Calculated properties

BaPbC4N4S4 in C2 was studied in BEEF-vdW, where its unit cell volume equals 611.1 Å³ and its number of formula units Z equals 2.